Computed values

- TlGeVBr<sub>6</sub> (space group P312): r²SCAN+SOC spin magnetisation 0.08 T
- PdSc3O6 (space group R-3): r2SCAN ΔE to next VB (same spin) 0.00 eV
- Zr4Ti2Sn3C3 (space group C2/c): r2SCAN average volume per atom 17 A^3/atom
- Pt<sub>4</sub>BaB<sub>4</sub> (space group I4/m): HSE06 calculated band gap E<sub>g</sub> 0.0 eV
- BaAgAuSiTe4 (space group C2): r²SCAN+rVV10 bulk modulus 25.9 GPa
- WZnN<sub>2</sub> (space group P6<sub>3</sub>/mmc), tungsten interstitial, μ<sub>i</sub> fixed by the host's decomposition phases: r²SCAN with HSE06 band edges (remark: further charges may be stable) formation energy with the Fermi level at midgap 9.16 eV
- Al<sub>6</sub>Ti<sub>5</sub> (space group Cmmm): PBEsol calculated band gap E<sub>g</sub> 0.0 eV
- AlBaAs<sub>2</sub>O<sub>8</sub> (space group P-3m1), with the lattice vectors of BaAlP<sub>2</sub>O<sub>8</sub>: PBEsol lowest ω<sub>opt</sub>(Γ) (< 0 if imaginary) -166.9 cm^-1